DFT results

| Crystal | Symmetry | Case | Method | Remark | Result |
|---|---|---|---|---|---|
| K2Hf2O5 | Pnna | - | r2SCAN meta-GGA | - | low-frequency dielectric constant 16.8 |
| Na2Si2S5 | Cmcm | - | r²SCAN+rVV10 | - | modulus of rigidity 6 GPa; Young's modulus E 17 GPa |
| sulvanite Cu3NbTe4 | P-43m | interstitial Nb, in the growth that favours it most | r²SCAN+rVV10 with HSE06 band edges | - | formation energy E_f of the defect with charge +3 for a Fermi level at the top of the valence band 1.02 eV; formation energy E_f of the defect with charge +2 for a Fermi level at the top of the valence band 1.00 eV; formation energy E_f of the defect with charge +1 for a Fermi level at the top of the valence band 1.35 eV; formation energy E_f of the defect with charge 0 for a Fermi level at the top of the valence band 2.38 eV; formation energy E_f of the defect with charge -1 for a Fermi level at the top of the valence band 3.71 eV |
| C5H5N2NaO4 | P-1 | - | r²SCAN + spin-orbit coupling | - | thermoelectric power of the undoped crystal at 900 K 207 μV K⁻¹ |
| CdCu2GeTe3S | Cm | - | r²SCAN + spin-orbit coupling | The undoped crystal's own electrons and holes change the coefficient by 10 μV/K or more up to 10¹⁸ per cm³ at 300 K, up to 10¹⁹ at 600 K and up to 10²⁰ at 900 K, and the second set's often at heavier doping and lower temperature too. Those values, of which some even have their sign reversed, hang on the gap, and on giving electrons and holes the same relaxation time. r2SCAN usually makes a gap too narrow. HSE06 gives these bands a gap of 0.66 eV | thermoelectric power of the undoped crystal at room temperature -68 μV K⁻¹; thermoelectric power of the undoped crystal at 600 K -67 μV K⁻¹; thermoelectric power of the undoped crystal at 900 K -54 μV K⁻¹ |
| Cu2CoSeO6 | C2/c | - | r²SCAN+U | - | largest sphere-integrated spin magnetic moment 2.55 μB |
| GaBeAcO4 | I-4 | - | r2SCAN meta-GGA | - | E_above_hull 78 meV per atom; E_coh per atom 5.96 eV/atom; mass density 6.35 g/cm³; ΔHf (incl. SOC) -2.887 eV/atom |
| HfCrCuS4 | Cm | - | r²SCAN shifted to the HSE06 gap | - | long-wavelength refractive index 2.93; optical permittivity ε_opt 8.57; n at 589 nm 3.83; double refraction at long wavelengths 0.195; birefringence Δn at 589 nm 0.782; optical absorption edge at 1 μm⁻¹ (direct transitions only) 2.04 eV |
| PdSiSe3 | Cmmm | - | r²SCAN+rVV10 | - | volume per atom 23.5 A^3/atom |
| PdCa4 | I41/amd | - | r2SCAN meta-GGA | - | bulk modulus K 25 GPa |
| AlAs1−xSbx (x = 0.5625)/Al0.0625Ga0.9375As0.4375Sb0.5625, pseudomorphic on AlAs0.4375Sb0.5625(001) | - | - | HSE06 + spin-orbit coupling | - | Ec(Al0.0625Ga0.9375As0.4375Sb0.5625) - Ec(AlAs0.4375Sb0.5625) -0.373 eV; Ev(AlAs0.4375Sb0.5625) - Ev(Al0.0625Ga0.9375As0.4375Sb0.5625) -0.452 eV; calculated bandgap of AlAs0.4375Sb0.5625 1.515 eV; calculated bandgap of Al0.0625Ga0.9375As0.4375Sb0.5625 0.690 eV |
| IrRhHf2As2 | Pm | Si_{As}, 1b site (0.62, 0.5, 0.38), under growth conditions most favorable to the defect | r²SCAN with HSE06 band edges | - | formation energy E_f of the defect with charge 0 for a Fermi level at the top of the valence band 0.82 eV; formation energy E_f of the defect with charge -1 for a Fermi level at the top of the valence band 0.83 eV |
| HP-Bi2O3 | P31c | holes | r²SCAN + spin-orbit coupling | - | thermopower at 600 K for a doping level of 1e+18 cm⁻³ 725 μV K⁻¹; thermopower at 600 K for a doping level of 1e+19 cm⁻³ 527 μV K⁻¹; thermopower at 600 K for a doping level of 1e+20 cm⁻³ 331 μV K⁻¹; thermopower at 600 K for a doping level of 1e+21 cm⁻³ 147 μV K⁻¹ |
| LaAu4Cd3 | P4/mmm | on the lattice of LaAu4Al3 | r2SCAN meta-GGA | - | density of electronic states g(E) within roughly 0.2 eV on either side of the Fermi level 0.448 states/eV per atom |
| CuBiSrSe3 | P21/m | positive charge carriers (holes) | r²SCAN + spin-orbit coupling | The undoped crystal's own electrons and holes change the coefficient by 10 μV/K or more up to 10¹⁸ per cm³ at 300 K, up to 10¹⁹ at 600 K and up to 10²⁰ at 900 K, and the second set's often at heavier doping and lower temperature too. Those values, of which some even have their sign reversed, hang on the gap, and on giving electrons and holes the same relaxation time. r2SCAN usually makes a gap too narrow. HSE06 gives these bands a gap of 0.93 eV | (S²σ/τ)_max at room temperature 13 ×10¹⁰ W/(m K² s); (S²σ/τ)_max at T = 600 K 15 ×10¹⁰ W/(m K² s); (S²σ/τ)_max at T = 900 K 15 ×10¹⁰ W/(m K² s) |
| SnIn3Au3Co | Pmm2 | spin polarisation off | r2SCAN meta-GGA | doubtful: it includes the strain energy of another functional's geometry | total energy with respect to the ferromagnetically initialised solution 246.6 meV per Co atom |